Simulation summary

rhombohedral CrNaSe₂ (R3̄m) was studied in r²SCAN+rVV10, where its largest local spin magnetic moment μ_spin equals 2.971 μB. Experiment gives it an ordered moment of 2.36 μB (for Cr, powder neutron diffraction).